Crystal & Space group & Method & Volume [Å³ per atom] \\
\hline
rhombohedral Fe3Sc & R-3m, No. 166 & r2SCAN meta-GGA & 14.3 \\